r2SCAN predicts that tetragonal Bi1 La3 O2 (I4/mmm) has an avg. Bader vol. (La) of 23.1 Å3, an avg. Bader vol. (Bi) of 47.4 Å3 and an avg. Bader vol. (O) of 13.5 Å3.